Calculated properties

Crystal & Symmetry & Case & Functional & Remark & Result \\
\hline
Y$_{5}$ScN$_{6}$ & C2/m, monoclinic & S substitutional on N, 8j, frac. coords. 0.24 0.34 0.75 & r2SCAN with HSE06 band edges & - & (+/0) donor level above the valence band 1.07 eV; donor ionization energy (+/0) 0.00 eV \\
SrZr(PO$_{4}$)$_{2}$ & P$\bar{1}$, triclinic & hole carriers & HSE06 + spin-orbit coupling & - & Seebeck coefficient S at T = 300 K and doping concentration 1e+18 cm⁻³ 681 μV K⁻¹; Seebeck coefficient S at T = 300 K and doping concentration 1e+19 cm⁻³ 483 μV K⁻¹; Seebeck coefficient S at T = 300 K and doping concentration 1e+20 cm⁻³ 288 μV K⁻¹; Seebeck coefficient S at T = 300 K and doping concentration 1e+21 cm⁻³ 122 μV K⁻¹ \\
CaAl2Si2O8 & P21 & - & r2SCAN & - & ν of the strongest IR band 951 cm⁻¹; intensity of the strongest infrared line 1288 km/mol; total infrared intensity 8708 km/mol; highest polar LO phonon frequency 1162 cm⁻¹ \\
Pm-3m NiAl(110) on I4/mmm BaO2(001) & - & - & r2SCAN+rVV10 & - & smallest cross-interface atomic separation 1.71 Å; interface dipole potential step ΔV 0.29 eV \\
Sr$_{2}$GaRhO$_{5}$ & Cmc2$_{1}$, orthorhombic & - & r2SCAN & - & bulk modulus B 109 GPa \\
V$_{6}$Pd$_{3}$NiAg$_{2}$ & C2/m, monoclinic & - & MACE-MPA-0 (machine-learned potential) & - & S-wave velocity of the polycrystalline material 2.666 km s⁻¹; Debye temperature from elastic constants 367.1 K \\
KSnVO5 & C2/c & - & r2SCAN & - & E$_{hull}$ 33 meV per atom; cohesive energy E$_{c}$ 5.13 eV per atom; volumetric mass density 4.22 g/cm3; energy of formation including the spin-orbit interaction -2.254 eV per atom \\
K$_{2}$PbBr$_{4}$ & C2/m, monoclinic & - & HSE06 & without LO-TO splitting & ω$_{max}$(Γ) 136 cm⁻¹ \\
As2OS2 & P1 & at 300 K & r2SCAN+rVV10 & - & Λ$_{median}$ of heat-carrying phonons 12 nm; median group speed of heat-conducting phonon modes 1.9 km s⁻¹; median τ$_{ph}$ (heat carriers) 6.4 ps \\
Sr2Pd2Al & Fdd2 & - & r2SCAN & - & pressure coefficient of the highest-frequency mode 6.8 cm-1/GPa; Grueneisen coefficient of the highest-lying vibrational mode 1.18; lowest mode Grüneisen constant from 50 cm-1 upwards 0.8; bulk modulus 54 GPa \\
Ti$_{6}$AuGa & Pm$\bar{3}$, cubic & (111) slab, a half-occupied layer of Au termination above 3 Ti & r2SCAN & - & vacuum work function 3.58 eV \\
PdNpI$_{6}$ & C2/m, monoclinic & - & r2SCAN+rVV10 & - & maximum integrated spin magnetization within an atomic sphere 3.19 Bohr magnetons \\
kesterite CZGeS & - & - & r2SCAN & - & copper phonon band centre 119 cm⁻¹; zinc phonon band centre 148 cm⁻¹; germanium phonon band centre 203 cm⁻¹; sulfur phonon band centre 278 cm⁻¹ \\
Ti$_{4}$Co$_{2}$Ga$_{5}$ & P2/m, monoclinic & - & r2SCAN & - & maximum integrated spin magnetization within an atomic sphere 0.79 Bohr magnetons \\
C$_{7}$H$_{5}$Cl$_{2}$NO & Cc, monoclinic & - & r2SCAN+rVV10 & - & formation energy -0.21 eV per atom \\
Ba$_{2}$Cu$_{2}$Te$_{4}$O$_{11}$Br$_{2}$ & P$\bar{1}$, triclinic & - & r2SCAN & - & formation energy -1.52 eV per atom \\